- ZrMo₂N₄ in Pnnm, no. 58, no spin: r2SCAN meta-GGA crystal density 7.07 g cm⁻³, E_coh 6.23 eV/atom, DOS at the Fermi level 0.024 per eV per atom
- VWCN in P3m1, no. 156, -0.8% uniaxial strain along [11-20]: DFT (PBEsol) (remark: doubtful) λe-ph 0.117, electronic mean free path ℓ at 300 K 16.55 nm
- C₅H₁₄AsF₃O₂P₂ in P1̄, no. 2: HSE06 hybrid DFT calculated energy gap 6.63 eV
- dinickel boride (Ni₂B) in I4/mcm, no. 140, +2% biaxial strain in the (001) plane, other dimensions held: HSE03 min. optical phonon freq. at Γ (imag. as negative) 115.1 cm^-1